Simulation summary

## MoRe2Os (space group Pmm2)
DFT-r2SCAN results
total magnetic moment: 0.00 μB/formula unit